Simulation summary

Crystal	Method	Valence-band edge of YI3 above that of Ag2ZnSiS4 [eV]	Conduction-band edge of YI3 above that of Ag2ZnSiS4 [eV]
film of rhombohedral YI3(0001) on wurtz-kesterite Ag2ZnSiS4(010)	r²SCAN+rVV10 with HSE06 band edges	-0.230	0.170